CsAc2F7 (Cmmm) / DFT-r2SCAN / volume per atom 23.3 Å³/atom
Ti₃NbZn₂ (P4/mmm, tetragonal) / DFT-r2SCAN / compression modulus 111 GPa
FePd5Au6 (Immm) / DFT-r2SCAN / Fe 3d electron count per atom (filled states) 6.4 / EF-referenced center of mass of the occupied Fe 3d partial DOS -4.07 eV / Pd 4d electron count per atom (filled states) 9.4 / EF-referenced center of mass of the occupied Pd 4d partial DOS -2.28 eV / Au 5d electron count per atom (filled states) 9.7 / EF-referenced center of mass of the occupied Au 5d partial DOS -4.36 eV
PdBe₁₂ (I4/mmm, tetragonal) / DFT-r2SCAN / lightness (L*) 72 / a* coordinate in CIELAB color space 7 / CIELAB yellow-blue coordinate b* -4 / CIELAB chroma 8
LiLa₂NbO₆ (P2₁/c, monoclinic), mobile holes (h⁺) / r2SCAN + spin-orbit coupling / thermopower S with 1e+18 carriers/cm³ at 900 K 869 μV K⁻¹ / thermopower S with 1e+19 carriers/cm³ at 900 K 671 μV K⁻¹ / thermopower S with 1e+20 carriers/cm³ at 900 K 473 μV K⁻¹ / thermopower S with 1e+21 carriers/cm³ at 900 K 275 μV K⁻¹
AgMnIrCl6 (P-31c) / r2SCAN+U / ab-plane hole mass 5.7 m₀ / effective hole mass along the crystallographic c axis 2.8 m₀
MgPb₄S₂Se₃ (R3m, rhombohedral) / TPSS / computed Eg 0.92 eV
CsEr2Cu3Se5 (Cmcm) / DFT-r2SCAN / mh* along a 0.80 m₀ / effective hole mass along the crystallographic c axis 1.1 m₀ / mh* along b 2.0 m₀